Formula  Space group  Method  Result
monoclinic Pt<sub>2</sub>Ni  C2/m  SevenNet-0 (machine-learned potential)  unit cell volume (12 atoms) 170.1 Å³
Li29Zn2O(CN2)15(NH2)  Cm  r2SCAN meta-GGA  unit cell volume (160 atoms) 1882 Å³
tetragonal Mg<sub>2</sub>LaNbO<sub>6</sub>  I4/m  DFT (PBEsol)  unit cell volume 274.2 Å³; number of atoms in the cell 20
SrCoMgGa2  P4/mmm  DFT-LDA  unit cell volume 97.97 Å³; number of formula units Z 1
C3Sn3Si2  Cm  r2SCAN meta-GGA  unit cell volume 268.3 Å³; number of atoms in the cell 16
Ba2PtI  P21/m  DFT (PBEsol)  unit cell volume 279.3 Å³; number of atoms in the cell 8
tetragonal NaCrFeP<sub>2</sub>  P4/nmm  r2SCAN meta-GGA  unit cell volume 149.7 Å³; number of atoms in the cell 10; volume per atom 14.97 Å³
monoclinic Pb<sub>2</sub>GeSiTe<sub>8</sub>  C2/m  r2SCAN+rVV10  unit cell volume (24 atoms) 816.4 Å³
triclinic Sc<sub>2</sub>Ge<sub>2</sub>O<sub>7</sub>  P-1  r2SCAN meta-GGA  unit cell volume (22 atoms) 253.2 Å³
tetragonal In<sub>4</sub>Co  I4/mmm  HSE12s  unit cell volume (10 atoms) 217.3 Å³
trigonal Pb<sub>2</sub>GeTeSe<sub>2</sub>  P3m1  r2SCAN+rVV10  unit cell volume 170.9 Å³; number of atoms in the cell 6
Nb5Ti3N8  P2/m  MACE-MPA-0 (machine-learned potential)  unit cell volume 166.4 Å³; number of atoms in the cell 16; volume per atom 10.40 Å³
monoclinic Ge(SeO<sub>3</sub>)<sub>2</sub>  P2<sub>1</sub>/c  r2SCAN meta-GGA  unit cell volume (Z = 2) 254.9 Å³
Ti3Ru3Ir2PtSn3  Imm2  SG4  unit cell volume 370.8 Å³; number of formula units Z 2
La2OsRu2Ni  C2/m  optB88-vdW  unit cell volume (12 atoms) 223.5 Å³
BaFe2SnO6  R3  rigid-ion Morse (force field)  unit cell volume (hexagonal axes, Z = 3) 366.3 Å³; volume per atom 12.21 Å³
HgCdTe2  Cmmm  r2SCAN+rVV10  unit cell volume 585.0 Å³; number of formula units Z 4
hexagonal Be<sub>3</sub>In<sub>2</sub>O<sub>4</sub>  P6<sub>3</sub>/mmc  r2SCAN meta-GGA  unit cell volume (Z = 2) 274.1 Å³
Pb2SSe  P4/nmm  vdW-DF  unit cell volume 246.6 Å³; number of atoms in the cell 8
ZnNbF6  C2/m  r2SCAN meta-GGA  unit cell volume 231.5 Å³; number of atoms in the cell 16
Ba2CuTeO6  C2/m  r2SCAN+U  unit cell volume 569.2 Å³; number of formula units Z 4; volume per atom 14.23 Å³
rhombohedral TaAs  R3m  LAK  unit cell volume (hexagonal axes, 12 atoms) 217.0 Å³; volume per atom 18.09 Å³
SnPbSSe  R3m  r2SCAN meta-GGA  unit cell volume (hexagonal axes, 12 atoms) 326.0 Å³
orthorhombic K<sub>2</sub>MgGe  Cmcm  r2SCAN meta-GGA  unit cell volume (16 atoms) 556.3 Å³